DFT results

## InSbTe₃ [R3m]
r2SCAN+rVV10 results
κ-weighted median phonon MFP (r2SCAN, BTE, 300 K): 10.1 nm
mean κ_lat at 300 K with no phonon–isotope scattering (r2SCAN phonon BTE): 0.76 W/m-K
Γ_4ph/Γ_total of heat-carrying phonons at 300 K (r2SCAN, BTE): 11.9 %
maximum directional lattice thermal conductivity at 300 K from the Boltzmann transport equation with r2SCAN: 0.98 W/m-K